Within r²SCAN50, MgCu2SiSeTe3 in Cm is found to have a theoretical band gap of 3.9 eV.
Pd5TlSb in P4/mmm was studied in r2SCAN, where its theoretical band gap equals 0.0 eV.
Within HSE06, AlSiTe in R-3m is found to have a theoretical band gap of 1.4 eV.
Be7C2N2 in P-4m2 was studied in HSE06, where its theoretical band gap equals 2.6 eV.
C6H5N2Cl in P-1 was studied in HSE06, where its theoretical band gap equals 3.5 eV.
Sr2TaNbO7 in Cm, no. 8 (-4.5% biaxial (001) strain at constant perpendicular cell length) was studied in HSE06, where its theoretical band gap equals 5.9 eV.
BaPuAu2Sn2 in P-3m1, no. 164 was studied in HSE06, where its theoretical band gap equals 0.0 eV.
C8H16N2O6Zn in P21/c, no. 14 was studied in HSE06, where its theoretical band gap equals 6.0 eV.
Mo2CGe in R3m (on the lattice of V2CGe) was studied in HSE12, where its theoretical band gap equals 0.0 eV.
Ga4AlBAs4Sb2 in Cm, no. 8 was studied in HSEsol, where its theoretical band gap equals 1.1 eV.
Within HSE12, Pb2CdSnTe4 in R3m is found to have a theoretical band gap of 0.7 eV.
Within r²SCAN+D3(BJ), C6HF5O in Cc, no. 9 (-2% uniaxial deformation along [100]) is found to have a theoretical band gap of 3.3 eV.
beta-Ge3N4 in P63/m, no. 176 was studied in HSE06, where its theoretical band gap equals 3.7 eV.
Nb5In3 in Cmmm was studied in HSE06, where its theoretical band gap equals 0.0 eV.
La3Sn in I4/mmm, no. 139 was studied in AM05, where its theoretical band gap equals 0.0 eV.
SrBi2SnO6 in R3, no. 146 (at 4 gigapascals) was studied in evGW@r²SCAN, where its theoretical band gap equals 4.4 eV.
Zr4AsSe5 in C2/m, no. 12 was studied in v2-sregTM, where its theoretical band gap equals 0.0 eV.
CaMnI4 in C2/m, no. 12 was studied in HSE06, where its theoretical band gap equals 3.8 eV.
CmBO3 in Pnma was studied in HSE06, where its theoretical band gap equals 5.7 eV.
Within HSE06, BaLaSi4N7 in P63mc, no. 186 is found to have a theoretical band gap of 3.7 eV.
Hf2GaBi3 in P-4m2, no. 115 was studied in r2SCAN, where its theoretical band gap equals 0.0 eV.
C6H10CdN4O8S2 in P21/c, no. 14 was studied in HSE06, where its theoretical band gap equals 6.0 eV.
ZnMoF6 in C2/m, no. 12 was studied in HSE03, where its theoretical band gap equals 1.9 eV.
Cs2PbPuO6 in C2/m was studied in HSE06, where its theoretical band gap equals 1.6 eV.